DFT results

rhombohedral Nb2Ta9Au3CaO30 in R3 / r2SCAN meta-GGA / net magnetic moment: 0.00 μB per formula unit
rhombohedral Sn3Cu2SiN4 in R-3m / r²SCAN+rVV10 / net magnetic moment: 0.00 μB/formula unit